Computed values

Formula	Space group	Method	Unscreened plasma energy of free electrons [eV]	Least unscreened plasma energy over polarisations [eV]	Lowest plasmon [eV]	Plasmonic quality −ε1/ε2 at 633 nm	Sunlight absorbed by an opaque piece [%]	Daylight through a 10 nm film [%]
tetragonal Mg<sub>4</sub>IrGa	I4/mcm, no. 140	DFT-r2SCAN	5.11	5.00	12.87	0.44	32	29